DFT results

## Li4Re3O8 (space group R-3m, No. 166)
r²SCAN results
magnetic moment: 0.00 μB/formula unit

## K2O (space group P42/mnm)
PBE results
magnetic moment: 0.00 μB/formula unit

## thiospinel magnesium thiochromite
r²SCAN results
magnetic moment: 6.00 μB/formula unit

## Fe6AlGa (space group Amm2, No. 38)
r²SCAN results
remark: another spin order may be lower
magnetic moment: 14.17 μB/formula unit

## Cs2MnCl4Br2 (space group I4/mmm, No. 139)
RS-DDH results
remark: other calculations of this phase find no net moment
magnetic moment: 3.00 μB/formula unit

## Ba2FeAuO5 (space group Pmmm, No. 47)
r²SCAN results
magnetic moment: 4.52 μB/formula unit

## TlMgPS4 (space group C2/m, No. 12)
r²SCAN+rVV10 results
magnetic moment: 0.00 μB/formula unit

## quaternary Heusler MnRhCoSn (space group F-43m, No. 216)
HSE06 results
magnetic moment: 5.41 μB/formula unit